compound	space group	case	method	remark	result
tetragonal TiHg2Cd	P4/mmm	-	r2SCAN	-	bare Drude plasma energy 5.49 eV; minimum principal-axis bare plasma energy ħω_p,min 5.26 eV; first (lowest) plasmon energy 11.29 eV; solar absorptance of an opaque sample 42 %; light transmittance τv of a 10 nm layer 27 %; hyperbolic window width 0.00 eV
monoclinic K2CeSbSe4	P2/m	-	r2SCAN+rVV10	-	me*[010] 0.18 m0; me* at 4° from the (100) plane normal 0.62 m0; electron effective mass me* at 4° from c 1.0 m0
Nb3Sb2Te5	I-43m	-	r2SCAN	-	RI 4.648
TiMoS2Te2	P-6m2	+2.25% biaxial strain in the (0001) plane, other dimensions held	LDA	doubtful: the smearing may have much effect on the result	total magnetic moment per atom 0.00 μB per atom
orthorhombic Os4O5	Cmcm	with the lattice vectors of Fe4O5	r2SCAN+rVV10	-	DOS near EF (about ±0.4 eV) 0.727 states/eV per atom
tetragonal La2TiRh4Sb3	P-4m2	-	r2SCAN	-	site-projected magnetic moment of La 0.08 Bohr magnetons; site-projected magnetic moment of Ti 0.72 Bohr magnetons
tetragonal MnTaWO6	P42nm	evaluated at temperature T = 300 K	r2SCAN+U	-	lattice component of thermal conductivity (κl) 6.4 W/m·K; lattice thermal conductivity κl in the absence of isotopic disorder 6.5 W/m·K; lattice thermal conductivity of a polycrystal with 100 nm grains 4.4 W/m·K; thermal diffusivity α (lattice only) 2.4 mm²/s; constant-volume heat capacity 2.72 MJ/(m³ K); anharmonic linewidth/frequency (heat-capacity-weighted, %) 2.5
hexagonal Hf2Co3Ge(10-10) surface	P63/mmc	4.3-Å-thick slab	PBEsol	-	DOS near EF (about ±0.2 eV) 1.140 states/eV per atom
TiNbSn4	I4/mcm	neutral Nb-on-Sn antisite, 24-atom cell	r2SCAN	-	DOS near EF (about ±0.4 eV) 0.560 states/eV per atom
monoclinic Ga3AsSe3	Cm	-	r2SCAN+rVV10 and r2SCAN	signs depend on the cell's orientation	piezoelectric strain coefficient d11 0.9 pC/N; piezoelectric strain coefficient d12 0.9 pC/N; piezoelectric strain coefficient d13 0.1 pC/N; piezoelectric strain coefficient d15 3.7 pC/N; piezoelectric strain coefficient d24 4.0 pC/N; piezoelectric strain coefficient d26 5.6 pC/N
Ca8In2Ge	C2/m	-	r2SCAN	-	enthalpy of formation -0.44 eV atom⁻¹
Zn3(BO3)2	P-1	(110) surface, ending in ZnO over ZnO2	r2SCAN	-	surface relaxation Δz of the outer Zn atoms (relative to the slab center, outward positive) -0.38 Å; surface relaxation Δz of the outer O atoms (relative to the slab center, outward positive) -0.02 Å
MoSTe	Pnma	Br substituting for S, 1 in 8	r2SCAN+D3(BJ)	-	energy of substitution 1.59 eV
melt-quenched amorphous HfO2	-	point defect Ti_i, ⟨…⟩ over sites	HSE06	this method failed its lab check; a learned potential made the glass	effective correlation energy U for charge state +3 1.09 eV; effective correlation energy U for charge state +2 0.57 eV; effective correlation energy U for charge state +1 0.25 eV
orthorhombic CePdZn	Pnma	-	r2SCAN	-	site-projected magnetic moment of Ce 0.98 Bohr magnetons
hexagonal YRhSb	P-62m	-	r2SCAN	-	5p-projected electron count per Sb site in the occupied bands 3.5; occupied Sb 5p band centre relative to EF -3.81 eV